CaLa2Sc (space group P4/mmm, No. 123) by r2SCAN meta-GGA -> local magnetic moment on Ca 0.14 μB, local magnetic moment on La 0.08 μB, local magnetic moment on Sc -0.03 μB
AlPuF6 (space group Fm-3m, No. 225) by r2SCAN+U -> local magnetic moment on Pu 4.40 μB
Y5Bi (space group Cmmm, No. 65) by r2SCAN meta-GGA -> local magnetic moment on Bi -0.04 μB
Rb3NpF6 (space group C2) by r2SCAN meta-GGA -> local magnetic moment on Np 3.40 μB
K2MnW3O12 (space group R-3m, No. 166) by r2SCAN+U -> local magnetic moment on Mn 2.52 μB
Ba2CuZnFe2F14 (space group C2/c) by r2SCAN+U -> local magnetic moment on Cu -0.80 μB, local magnetic moment on Fe 4.06 μB
RbK2GdTa2O8 (space group P-3m1, No. 164) by r2SCAN meta-GGA -> local magnetic moment on Gd 6.86 μB
La6CrGe2Se14 (space group P1, No. 1) by r2SCAN+rVV10 -> local magnetic moment on Cr 3.50 μB
NaLiMoF6 (space group C2/c, No. 15) by r2SCAN+U -> local magnetic moment on Mo 1.09 μB
Li2MnCrF6 (space group P1) by r2SCAN+U -> local magnetic moment on Mn 4.23 μB, local magnetic moment on Cr -3.10 μB
ScMgB (space group R-3m) by r2SCAN meta-GGA -> local magnetic moment on Sc 0.14 μB
MnPd15Au4 (space group P4/mmm) by r2SCAN meta-GGA -> local magnetic moment on Mn 4.18 μB
Ca2Ce3PuN6 (space group C2/m, No. 12) by r2SCAN meta-GGA -> local magnetic moment on Pu 4.14 μB
CsCuNiF5 (space group Imma, No. 74) by r2SCAN+U -> local magnetic moment on Cu -0.73 μB, local magnetic moment on Ni 1.74 μB
Co3Rh (space group Pmm2) by r2SCAN meta-GGA -> local magnetic moment on Rh 0.84 μB
LaY2Sn (space group Cmcm, No. 63) by r2SCAN meta-GGA -> local magnetic moment on La 0.26 μB, local magnetic moment on Sn -0.05 μB
CsK2WF6 (space group P21/c) by r2SCAN+U -> local magnetic moment on W 1.51 μB
ordered Hf0.5Zr0.5Ta2 (space group F-43m, No. 216) by r2SCAN meta-GGA -> local magnetic moment on Hf 0.26 μB, local magnetic moment on Zr 0.36 μB, local magnetic moment on Ta 0.09 μB
MgMnCl4 (space group R-3m, No. 166) by r2SCAN+U+rVV10 -> local magnetic moment on Mn 4.49 μB
K2NaNpF6 (space group P21/c, No. 14) by r2SCAN+U -> local magnetic moment on Np 3.43 μB
Zr8Co2IrCu (space group C222, No. 21) by r2SCAN meta-GGA -> local magnetic moment on Ir 0.04 μB
K2InPuCl6 (space group P21/c, No. 14) by r2SCAN+U -> local magnetic moment on Pu 4.72 μB
Sc4FeGa3 (space group P4/mmm, No. 123) by r2SCAN meta-GGA -> local magnetic moment on Fe 2.28 μB
Ni14PdPt (space group Amm2, No. 38) by r2SCAN meta-GGA -> local magnetic moment on Pd 0.27 μB, local magnetic moment on Pt 0.31 μB
Cs2Ba2NpO6 (space group C2/m, No. 12) by r2SCAN+U -> local magnetic moment on Np 1.08 μB
MnVS4 (space group P2/m, No. 10) by r2SCAN+rVV10 -> local magnetic moment on Mn 3.08 μB, local magnetic moment on V 1.18 μB
Ba8InGa2 (space group Imm2) by r2SCAN meta-GGA -> local magnetic moment on In -0.07 μB, local magnetic moment on Ga -0.18 μB
Ba4CrPa3O12 (space group Im-3m, No. 229) by r2SCAN meta-GGA -> local magnetic moment on Cr 2.54 μB, local magnetic moment on Pa -0.48 μB
TiMnPt6 (space group P4/mmm) by r2SCAN meta-GGA -> local magnetic moment on Mn 4.17 μB
CaNpTiO6 (space group P-31c, No. 163) by r2SCAN meta-GGA -> local magnetic moment on Np 1.01 μB, local magnetic moment on O -0.04 μB
Li2MnInS4 (space group P2/m, No. 10) by r2SCAN meta-GGA -> local magnetic moment on Mn 3.87 μB
Li2NpMo2O10 (space group P-1) by r2SCAN meta-GGA -> local magnetic moment on Np 0.80 μB